| crystal | symmetry | system | method | share of the lattice thermal conductivity that is tunnelling between modes at 300 K by the Boltzmann equation in a learned potential [%] | share of the heat-carrying phonons' scattering that is by four-phonon collisions at 300 K by the Boltzmann equation in a learned potential [%] | free path beyond which half of the heat is carried at 300 K by the Boltzmann equation in a learned potential [nm] | lattice thermal conductivity along a at 300 K by the Boltzmann equation in a learned potential [W/(m K)] | lattice thermal conductivity along b at 300 K by the Boltzmann equation in a learned potential [W/(m K)] | lattice thermal conductivity along c at 300 K by the Boltzmann equation in a learned potential [W/(m K)] |
|---|---|---|---|---|---|---|---|---|---|
| ZnSb2O6 | P4_2/mnm | temperature: 300 | Boltzmann equation in PET-MAD, on a structure that the potential relaxed and DFT didn't | 2.08 | 6.4 | 51.7 | 18.02 | 18.02 | 17.86 |
| Sc6TeO12 | R-3 | temperature: 300 | Boltzmann equation in PET-MAD, on a structure that the potential relaxed and DFT didn't | 20.32 | 6.0 | 5.2 | 2.63 | 2.63 | 3.27 |
| Cd4Ge2O7(O3) | Imm2 | temperature: 300 | Boltzmann equation in PET-MAD, on a structure that the potential relaxed and DFT didn't | 25.64 | 29.7 | 19.1 | 1.11 | 0.84 | 1.16 |
| Ba-Ca-Bi compound Ba2CaBi2 | Pnma | temperature: 300 | Boltzmann equation in PET-MAD, on a structure that the potential relaxed and DFT didn't | 22.00 | 12.0 | 10.1 | 0.38 | 0.62 | 0.47 |